When SnGeSi2O8 (P2/m) is calculated with DFT-PBE, the unit-cell volume is 114.6 Å³ and the number of formula units Z is 1.
When ZrIr2Zn (P4/mmm) is calculated with DFT (r2SCAN), the unit-cell volume (Z = 1) is 62.00 Å³ and the volume per atom is 15.50 Å³.
When MoHg7SbP12 (P-3) is calculated with r²SCAN+rVV10, the unit-cell volume is 948.4 Å³, the number of atoms in the cell is 42 and the volume per atom is 22.58 Å³.
We ran r²SCAN+rVV10 on YOS (I4/mmm) and found that its unit-cell volume is 211.0 Å³ and its number of atoms in the cell is 12.
When MgZn2Se2Te (P3m1) is calculated with DFT (r2SCAN), the unit-cell volume is 155.7 Å³ and the number of formula units Z is 1.
When AgSnBi (I4mm) is calculated with DFT-PBEsol, the unit-cell volume is 146.1 Å³, the number of formula units Z is 2 and the volume per atom is 24.35 Å³.
We ran vdW-DF2 on euclase (BeAlSiO4(OH)) and found that its unit-cell volume (36 atoms) is 329.8 Å³ and its volume per atom is 9.160 Å³.
We ran rev-vdW-DF2 on Ti2CF2 (P-3m1) and found that its unit-cell volume is 56.60 Å³ and its number of formula units Z is 1.